Simulation summary

LaRh2Bi (Pnma, No. 62) by r²SCAN -> real part ε1 of the complex permittivity for 633 nm light -3.8, Im(ε) at 633 nm 15
NbNi6Zn (P4/mmm, No. 123) by r²SCAN -> real part ε1 of the complex permittivity for 633 nm light -12, Im(ε) at 633 nm 37
Y2PtAg (Fm-3m, No. 225) by r²SCAN -> real part ε1 of the complex permittivity for 633 nm light -3.8, Im(ε) at 633 nm 3.5
CaPd5Si2 (Immm) by r²SCAN -> real part ε1 of the complex permittivity for 633 nm light -5.7, Im(ε) at 633 nm 17
Pd2CuAg2 (C2/c, No. 15) by r²SCAN -> real part ε1 of the complex permittivity for 633 nm light -5.9, Im(ε) at 633 nm 17
Ho4Rh7Ge6 (Im-3m, No. 229) by r²SCAN -> real part ε1 of the complex permittivity for 633 nm light 7.4, Im(ε) at 633 nm 29
YbNi2Si2 (I4/mmm, No. 139) by r²SCAN -> real part ε1 of the complex permittivity for 633 nm light -4.9, Im(ε) at 633 nm 8.3
A15 Ta3Sn by r²SCAN -> real part ε1 of the complex permittivity for 633 nm light 4.7, Im(ε) at 633 nm 28
Ta10Ge6B (P-31m, No. 162) by r²SCAN -> real part ε1 of the complex permittivity for 633 nm light 2.9, Im(ε) at 633 nm 25
La6Zn5Si (Cmmm, No. 65) by r²SCAN -> real part ε1 of the complex permittivity for 633 nm light -6.3, Im(ε) at 633 nm 22
NiRu4Ga5 (P4/mmm, No. 123) by r²SCAN -> real part ε1 of the complex permittivity for 633 nm light 1.6, Im(ε) at 633 nm 8.0
PdCu2Au6 (C2/m) by r²SCAN -> real part ε1 of the complex permittivity for 633 nm light -8.6, Im(ε) at 633 nm 12
rock-salt NdSe by r2SCAN+rVV10 -> real part ε1 of the complex permittivity for 633 nm light -5.0, Im(ε) at 633 nm 1.6
TaAu (P4/nmm, No. 129) by r²SCAN -> real part ε1 of the complex permittivity for 633 nm light 3.1, Im(ε) at 633 nm 25
CaY5Ag6 (Cmmm) by r²SCAN -> real part ε1 of the complex permittivity for 633 nm light -4.0, Im(ε) at 633 nm 4.7
Zr4RuCu3 (P4/mmm, No. 123) by r²SCAN -> real part ε1 of the complex permittivity for 633 nm light -6.3, Im(ε) at 633 nm 15
La8As4P3S (R-3m, No. 166) by r2SCAN+rVV10 -> real part ε1 of the complex permittivity for 633 nm light 8.2, Im(ε) at 633 nm 7.9
Y4Ni3Ga16 (P4/mmm, No. 123) by r²SCAN -> real part ε1 of the complex permittivity for 633 nm light 1.0, Im(ε) at 633 nm 31
Sr2Ca2Mg3 (Cmmm, No. 65) by r²SCAN -> real part ε1 of the complex permittivity for 633 nm light -5.6, Im(ε) at 633 nm 8.4
Sr2Pt (Pnnm, No. 58) by r²SCAN -> real part ε1 of the complex permittivity for 633 nm light -6.1, Im(ε) at 633 nm 9.7
Zr4CoAu (P4/mcc, No. 124) by r²SCAN -> real part ε1 of the complex permittivity for 633 nm light -6.3, Im(ε) at 633 nm 17
Ag2Au6Sb (Cmmm, No. 65) by r²SCAN -> real part ε1 of the complex permittivity for 633 nm light -21, Im(ε) at 633 nm 12
BaPd3Sb2 (C2/m, No. 12) by r²SCAN -> real part ε1 of the complex permittivity for 633 nm light -1.6, Im(ε) at 633 nm 9.0
Sr4Al5 (P6_3/mmc, No. 194) by r²SCAN -> real part ε1 of the complex permittivity for 633 nm light -0.35, Im(ε) at 633 nm 21